Mg2ScNi9 (space group R-3m) was studied in r2SCAN, where its net moment equals 2.81 μB/formula unit.
Y3Mn2CoSi3 (space group P4/nmm) was studied in r2SCAN, where its net moment equals 0.5 μB/formula unit.
Within r2SCAN+rVV10, KAgZrTe3 (space group Cmcm) is found to have a net moment of 0.00 μB/formula unit.
Within PBEsol+SOC, SmSc2Pd3 (space group P4/mmm) (remark: another spin order may be lower) is found to have a net moment of 5.91 μB/formula unit.
Within r2SCAN+rVV10, PdZr2Se2S4 (space group R-3m) is found to have a net moment of 0.00 μB/formula unit.
Within r2SCAN+rVV10, Ba2LaPt (space group Amm2) is found to have a net moment of 0.18 μB/formula unit.
BaMo2O2(P2O7)2 (space group P21/c) was studied in r2SCAN+U, where its net moment equals 0.00 μB/formula unit.
Within r2SCAN, TaNb12In3 (space group Fm-3) is found to have a net moment of 0.00 μB/formula unit.
Within HSE06, Ni4Pd3Al (space group Fmmm) (remark: another spin order may be lower) is found to have a net moment of 3.31 μB/formula unit.
Within PBEsol, Mg2InH2 (space group I4/mmm) is found to have a net moment of 0.00 μB/formula unit.
Within r2SCAN+rVV10, GdGaI (space group P-3m1) is found to have a net moment of 0.00 μB/formula unit.
Within HSE06, RbAcO2 (space group P63/mmc) is found to have a net moment of 0.00 μB/formula unit.
Within r2SCAN, ZnRhF6 (space group R-3) (remark: the magnetic order is undecided) is found to have a net moment of 1.00 μB/formula unit.
Y2Zn3Si (space group P3m1) was studied in r2SCAN, where its net moment equals 0.00 μB/formula unit.
Pt2GaSi3 (space group R3m) was studied in r2SCAN, where its net moment equals 0.00 μB/formula unit.
Ni3Ir13 (space group Amm2) was studied in r2SCAN, where its net moment equals 0.00 μB/formula unit.
Within r2SCAN, ReGaGe (space group I4mm) is found to have a net moment of 0.00 μB/formula unit.
nickel orthovanadate (Ni3V2O8) (space group P4_332) was studied in r2SCAN+U (remark: the magnetic order is undecided), where its net moment equals 6.00 μB/formula unit.
Within rev-vdW-DF2, BiMnS3 (space group C2/m) is found to have a net moment of 0.00 μB/formula unit.
UNiBi2 (space group P4/nmm) was studied in r2SCAN, where its net moment equals 0.00 μB/formula unit.
Within r2SCAN, GdMn2PN (space group Cmcm) is found to have a net moment of 0.00 μB/formula unit.
KTl2NbTe4 (space group I-42m) was studied in r2SCAN+rVV10, where its net moment equals 0.00 μB/formula unit.
CdCo3O4 (space group P3m1) was studied in HSE03 (remark: not the ground state), where its net moment equals 9.00 μB/formula unit.
Within r2SCAN, WPt6Zn (space group P4/mmm) is found to have a net moment of 0.00 μB/formula unit.
NiBi2O6 (space group P4_2/mnm) was studied in LDA (remark: doubtful; other calculations of this phase find no net moment), where its net moment equals 0.84 μB/formula unit.
Within PBE+U, Lu3VO7 (space group C222_1) is found to have a net moment of 0.00 μB/formula unit.
Within r2SCAN, titanium dioxide (TiO2) (space group P3_221) is found to have a net moment of 0.00 μB/formula unit.
Within r2SCAN, barite-type barium selenate is found to have a net moment of 0.00 μB/formula unit.
Mn4Co2Ge3 (space group Ima2) was studied in r2SCAN, where its net moment equals 9.78 μB/formula unit.
Within r2SCAN, MnCuGe (space group Cmcm) is found to have a net moment of 0.00 μB/formula unit.
TaRh3H (space group Pm-3m) was studied in r2SCAN, where its net moment equals 0.00 μB/formula unit.
K3TaS4 (space group P-43m) was studied in r2SCAN+rVV10, where its net moment equals 0.00 μB/formula unit.